Simulation summary

We ran PBEsol on PdAuPb2 (P-3m1) and found that its Allen–Dynes logarithmic average frequency is 6.3 meV, its λL (clean limit) is 38 nm, its superconducting coherence length in the clean limit is 852 nm and its twice the first moment of the Eliashberg function α²F(ω) is 40 meV².
When Tc2TiZr2 (I4/mmm, #139) is calculated with PBEsol, the Allen–Dynes logarithmic average frequency is 14.9 meV, the λL (clean limit) is 62 nm, the superconducting coherence length in the clean limit is 25 nm, the superconducting gap variation over the Fermi surface is 66 % and the twice the first moment of the Eliashberg function α²F(ω) is 288 meV².
When Be2HfTi (Fm-3m, #225) is calculated with PBEsol, the Allen–Dynes logarithmic average frequency is 18.5 meV and the twice the first moment of the Eliashberg function α²F(ω) is 117 meV².
When YCo2B2C (I4/mmm) is calculated with PBEsol, the Allen–Dynes logarithmic average frequency is 28.5 meV and the twice the first moment of the Eliashberg function α²F(ω) is 460 meV².
We ran PBEsol on Hg2Rh (P4/mmm, #123) and found that its Allen–Dynes logarithmic average frequency is 9.3 meV, its twice the first moment of the Eliashberg function α²F(ω) is 21 meV² and its thermodynamic critical field Hc at 0 K is 0 mT.
When BaIn2La (Cmmm, #65) is calculated with PBEsol, the Allen–Dynes logarithmic average frequency is 7.5 meV, the λL (clean limit) is 95 nm, the superconducting coherence length in the clean limit is 250 nm, the superconducting gap variation over the Fermi surface is 40 % and the twice the first moment of the Eliashberg function α²F(ω) is 46 meV².
When CaGa2 (P6_3/mmc, #194) is calculated with PBEsol, the Allen–Dynes logarithmic average frequency is 16.0 meV and the twice the first moment of the Eliashberg function α²F(ω) is 44 meV².
When In3La (Pm-3m, #221) is calculated with PBEsol, the Allen–Dynes logarithmic average frequency is 10.2 meV, the λL (clean limit) is 41 nm, the superconducting coherence length in the clean limit is 1195 nm and the twice the first moment of the Eliashberg function α²F(ω) is 65 meV².